First-principles data

DFT-HSE06 predicts that Mn<sub>5</sub>O<sub>8</sub> (C2/m, no. 12) has a high-frequency dielectric constant of 5.95, an optical index n of 2.44, a birefringence δ of 0.364, a sub-bandgap reflectance of 0.175 and an α<sub>el</sub> of 20.3 Å³ per formula unit.
DFT-r2SCAN gives RaGe<sub>7</sub>N<sub>10</sub> (Pc, no. 7) a high-frequency dielectric constant of 4.75, a wavenumber of the lowest optical phonon at the Γ point of 35 cm⁻¹, a top of the phonon spectrum at Γ with the LO–TO correction applied of 996 cm⁻¹ and an average frequency ω<sub>avg</sub> of the polar lattice vibrations of 60 cm⁻¹.